First-principles data

BaNiSb [P213] by PBEsol+DMFT => electronic specific heat coefficient C_el/T 4.095 mJ/(mol K²)
Ni3In2Bi [P6/mmm], +0.75% biaxial strain in the (0001) plane by PBEsol+DMFT => electronic specific heat coefficient C_el/T 10.818 mJ/(mol K²)
cubic Co₄NiTi [#216], same cell size and shape as TiIrCo₄ by PBEsol+DMFT => electronic specific heat coefficient C_el/T 85.20 mJ/(mol K²)
orthorhombic Ge₂Hf₃Ni [#62] by PBEsol+DMFT => electronic specific heat coefficient C_el/T 7.764 mJ/(mol K²)
rhombohedral CoIrNiRh (112̄0) [#160], d_slab = 3.9 Å by PBEsol+DMFT => electronic specific heat coefficient C_el/T 70.72 mJ/(mol K²)
orthorhombic Mo₂P₄TaW [#42] by PBEsol+DMFT => electronic specific heat coefficient C_el/T 7.328 mJ/(mol K²)
cubic HfMgNi₄ [#216] by PBEsol+DMFT => electronic specific heat coefficient C_el/T 12.540 mJ/(mol K²)
NbIr3 [Pm-3m] by PBEsol+DMFT => electronic specific heat coefficient C_el/T 3.412 mJ/(mol K²)
orthorhombic Al₃Ru [#59] by PBEsol+DMFT => electronic specific heat coefficient C_el/T 6.552 mJ/(mol K²)
MgTaCo2 [P4/mmm], +1.6% biaxial strain in the (001) plane, other dimensions held by PBEsol+DMFT => electronic specific heat coefficient C_el/T 17.788 mJ/(mol K²)
tetragonal NiTa₇ [#123] by PBEsol+DMFT => electronic specific heat coefficient C_el/T 12.648 mJ/(mol K²)
tetragonal Co₃RhSc₄ [#123] by PBEsol+DMFT => electronic specific heat coefficient C_el/T 13.704 mJ/(mol K²)
hexagonal Cr₃N₅W₂ [#187] by PBEsol+DMFT => electronic specific heat coefficient C_el/T 38.43 mJ/(mol K²)
hexagonal AsC₂Fe₄Se [#187] by PBEsol+DMFT => electronic specific heat coefficient C_el/T 46.408 mJ/(mol K²)
Mn5Fe2 [C2/c] by PBEsol+DMFT => electronic specific heat coefficient C_el/T 26.117 mJ/(mol K²)
orthorhombic Ni₂Sc₂Zn [#71] by PBEsol+DMFT => electronic specific heat coefficient C_el/T 8.095 mJ/(mol K²)
Ni2PtAl3 [P3m1], -0.5% biaxial strain in the (10-10) plane by PBEsol+DMFT => electronic specific heat coefficient C_el/T 8.220 mJ/(mol K²)
hexagonal CoInNi₂Sb [#187], -1.5% strain applied along the [11̄00] axis by PBEsol+DMFT => electronic specific heat coefficient C_el/T 17.305 mJ/(mol K²)
tetragonal AsNiZn [#129] by PBEsol+DMFT => electronic specific heat coefficient C_el/T 3.432 mJ/(mol K²)
orthorhombic Al₂NdNi [#63], -1% strain applied along the [001] axis by PBEsol+DMFT => electronic specific heat coefficient C_el/T 5.816 mJ/(mol K²)
tetragonal Fe₂MgSc₃ [#123] by PBEsol+DMFT => electronic specific heat coefficient C_el/T 22.248 mJ/(mol K²)
rhombohedral Co₇Ir₂Y₃ [#166] by PBEsol+DMFT => electronic specific heat coefficient C_el/T 89.74 mJ/(mol K²)
hexagonal Fe₃Sn [#194] by PBEsol+DMFT => electronic specific heat coefficient C_el/T 142.80 mJ/(mol K²)
tetragonal Mg₅Ni [#123] by PBEsol+DMFT => electronic specific heat coefficient C_el/T 6.918 mJ/(mol K²)